DFT results

monoclinic rubidium dititanate in C2/m was studied in r²SCAN, where its unit-cell volume equals 298.8 Å³, its number of formula units Z equals 2 and its volume per atom equals 16.60 Å³.
Within GGA-PBEsol, trigonal Na₂ThAs₂ in P3̄m1 is found to have a unit-cell volume (5 atoms) of 129.3 Å³.
Within GGA-PBEsol, tetragonal Pd₂C in I4/mcm is found to have a unit cell volume of 140.2 Å³, a number of atoms in the cell of 12 and a volume per atom of 11.68 Å³.
cubic K₇NaSe₄ in P4̄3m was studied in PET-OMAD-S (machine-learned potential), where its volume of the unit cell equals 425.0 Å³ and its number of formula units Z equals 1.
trigonal ScGaN₂ in P3m1 was studied in r2SCAN+D3(BJ), where its conventional cell volume equals 51.00 Å³ and its number of formula units Z equals 1.
trigonal In₄Se₃S in P3m1 was studied in PBE+D3(BJ), where its cell volume equals 229.6 Å³ and its number of formula units Z equals 1.
monoclinic Cr₄Se₃S in P2 was studied in r²SCAN, where its volume of the unit cell equals 149.8 Å³, its number of formula units Z equals 1 and its volume per atom equals 18.73 Å³.
Within r²SCAN, BaCa3Ir in Pm-3m is found to have a cell volume V (Z = 1) of 184.0 Å³.
Na7Sr8Mn8TlH48 in Imm2 was studied in r²SCAN, where its unit cell volume equals 1630 Å³ and its number of atoms in the cell equals 144.
Within r²SCAN, monoclinic niobium sesquioxide in C2/c is found to have a unit cell volume (Z = 4) of 231.8 Å³.
Within r²SCAN, KAg2As in I41/amd is found to have a volume of the conventional unit cell (16 atoms) of 510.1 Å³.
monoclinic Ni₂(TeO₃)Cl₂ in P2₁/m was studied in r2SCAN+U+rVV10, where its conventional cell volume equals 257.6 Å³ and its number of atoms in the cell equals 16.